Computed values

At the rVV10 level, Ba2Se2S in P-1 (remark: doubtful: it includes the strain energy of another functional's geometry) shows a ΔH_mix relative to Ba2Se3 (P-1) and Ba2S3 (P-1) of 28.71 meV/atom.